[r2SCAN+rVV10] Fm-3m BaF2(111) on Fm-3m Cu(111) (remark: an idealized interface; this method failed its lab check): inverse interfacial capacitance density at fixed ionic positions = -0.5 m²/F, interface contribution to EOT (frozen ions) = -0.2 Å
[r2SCAN+rVV10] Nb(110) covered by LaOF(100) (remark: an idealized interface; this method failed its lab check): inverse interfacial capacitance density at fixed ionic positions = -1.7 m²/F, interface contribution to EOT (frozen ions) = -0.6 Å
[r2SCAN+rVV10] Mo2N(001) covered by orthorhombic SrZrO3(010) (remark: an idealized interface; this method failed its lab check): inverse interfacial capacitance density at fixed ionic positions = -1.9 m²/F, interface contribution to EOT (frozen ions) = -0.7 Å